Simulation summary

Within PBEsol, CaMgS2 (P4/mmm) is found to have an average electron effective mass of 0.34 m0.